Calculated properties

crystal	functional	remark	result
interface between Ti3Rh5 and H-terminated diamond(110)	r2SCAN with HSE06 band edges	this method failed its lab check	electron Schottky barrier 4.66 eV; hole Schottky barrier 0.64 eV
lead titanate (100) [P4mm] contacted by ruthenium aluminide (110) [Pm-3m]	r2SCAN+rVV10 with HSE06 band edges	this method failed a lab check: a barrier's change between two metals on one substrate	electron Schottky barrier 0.88 eV; hole Schottky barrier 1.97 eV
thorium(IV) nitride (0001) [R-3m] contacted by Nb5Ge3(211) [I4/mcm]	r2SCAN+rVV10 with HSE06 band edges	this method failed a lab check: a barrier's change between two metals on one substrate	electron Schottky barrier 0.483 eV; hole Schottky barrier 1.75 eV
Ir(001) on YPO4(100) (zircon structure)	r2SCAN+rVV10 with HSE06 band edges	-	electron Schottky barrier 4.38 eV
P63/mmc Ru(0001) on R-3m Ba2NF(0001)	r2SCAN+rVV10 with HSE06 band edges	this method failed a lab check: a barrier's change between two metals on one substrate	electron Schottky barrier 1.25 eV; hole Schottky barrier 0.591 eV
Fm-3m ZrN(100) on R-3m KLaTe2(10-14)	r2SCAN+rVV10 with HSE06 band edges	this method failed a lab check: a barrier's change between two metals on one substrate	electron Schottky barrier 0.194 eV; hole Schottky barrier 1.77 eV
Nb0.7Al0.3O2.2/gallium phosphide interface	r2SCAN with hybrid band edges	a learned potential made the glass; this method failed its lab check	band offset CBM(Nb0.7Al0.3O2.2) − CBM(GaP) 0.518 eV; band offset VBM(GaP) − VBM(Nb0.7Al0.3O2.2) 3.042 eV
interface between scandium trialuminide (111) and α-cristobalite-type silica(001)	r2SCAN+rVV10 with HSE06 band edges	-	electron Schottky barrier 2.73 eV
Te2SO7(110) [Pmn2_1] contacted by silver(110) [Fm-3m], lattice match 3	r2SCAN+rVV10 with HSE06 band edges	this method failed a lab check: a barrier's change between two metals on one substrate	electron Schottky barrier 1.82 eV; hole Schottky barrier 3.01 eV
interface between TiZn3 and 4H-SiC(000-1)	r2SCAN with HSE06 band edges	this method failed its lab check	electron Schottky barrier 1.54 eV; hole Schottky barrier 1.59 eV
potassium azide (001) [I4/mcm] contacted by titanium nitride (100) [Fm-3m]	r2SCAN+rVV10 with HSE06 band edges	this method failed a lab check: a barrier's change between two metals on one substrate	electron Schottky barrier 1.09 eV; hole Schottky barrier 4.43 eV
P63/mmc Tc(0001) on P21/c La2SiO5(10-1), fit 3	r2SCAN+rVV10 with HSE06 band edges	this method failed a lab check: a barrier's change between two metals on one substrate	electron Schottky barrier 2.56 eV; hole Schottky barrier 3.68 eV
interface between dimolybdenum nitride and In2AsP(001)	r2SCAN with HSE06 band edges	this method failed its lab check	electron Schottky barrier -0.14 eV; hole Schottky barrier 0.89 eV
interface between Ti5Ge3 and InGaAs2(001)	r2SCAN with HSE06 band edges	this method failed a lab check: a barrier's change between two contacts on one III–V crystal; this method failed a lab check: a barrier's change between two nitrides or other such compounds on Si or Ge	electron Schottky barrier 0.0688 eV; hole Schottky barrier 0.450 eV
titanium dioxide (101) [P4_2/mnm] contacted by NbIr3(111) [Pm-3m]	r2SCAN+rVV10 with HSE06 band edges	this method failed a lab check: a barrier's change between two metals on one substrate	electron Schottky barrier 0.94 eV; hole Schottky barrier 2.43 eV
copper selenophosphate (110) [Pmn2_1] contacted by bismuth(01-12) [R-3m]	r2SCAN+rVV10 with HSE06 band edges	this method failed a lab check: a barrier's change between two metals on one substrate	electron Schottky barrier 0.32 eV; hole Schottky barrier 0.75 eV